| Crystal | Space group | Functional | Result |
|---|---|---|---|
| In8Ga2PNAs8 | C2 | MACE-MPA-0+D3(BJ) (machine-learned potential) | unit cell volume 1024 Å³; number of atoms in the cell 40 |
| Ag2MgSiTe4 | I-42m, no. 121 | r2SCAN+rVV10 | unit cell volume (16 atoms) 492.8 Å³; volume per atom 30.80 Å³ |
| Y2Sc5InN8 | Cmmm, no. 65 | DFT-r2SCAN | unit cell volume 399.3 Å³; number of formula units Z 2 |
| indium thiobromide | Pmn2_1, no. 31 | r2SCAN+D3(BJ) | unit cell volume (6 atoms) 176.2 Å³ |
| Heusler Ni2ZnGe | - | DFT-r2SCAN | unit cell volume (16 atoms) 188.8 Å³; volume per atom 11.80 Å³ |
| Cs6ZnSnSe6 | Cm, no. 8 | DFT-PBEsol | unit cell volume (28 atoms) 1107 Å³; volume per atom 39.54 Å³ |
| ordered Al0.5Ga0.5BiS2 | C2/m, no. 12 | MACE-MPA-0 (machine-learned potential) | unit cell volume (32 atoms) 730.7 Å³ |
| NiAlTaO4(O2) | P2_1, no. 4 | r2SCAN+U | unit cell volume 355.0 Å³; number of atoms in the cell 36; volume per atom 9.860 Å³ |